First-principles data

the study of a defect (r2SCAN, against HSE06's band edges) predicts that an O vacancy (V_O) in Zr₃GeO₈ in I-42m has a defect's formation energy in mid-gap, under the growth that favours it of 1.41 eV.

the study of a defect (r2SCAN, against HSE06's band edges) predicts that interstitial Cu (Cuᵢ) in ordered Mg₀.₇₅Hg₀.₂₅S in P-43m has a defect's formation energy in mid-gap, under the growth that favours it of 0.31 eV and an interstitial's formation energy in mid-gap, from its element of 0.18 eV.

the study of a defect (r2SCAN, against HSE06's band edges) gives S-site P (P_S) in GaZnCuSrS₄ in I-4 a defect's formation energy in mid-gap, under the growth that favours it of 1.33 eV.

the study of a defect (r2SCAN, against HSE06's band edges) predicts that Si-site B (B_Si) in X2-Y₂SiO₅ in C2/c has a defect's formation energy in mid-gap, under the growth that favours it of 0.33 eV.

the study of a defect (r2SCAN, against HSE06's band edges) predicts that Zr-site Cr (Cr_Zr) in ZrMgO₃ in R3c has a defect's formation energy in mid-gap, under the growth that favours it of 0.40 eV.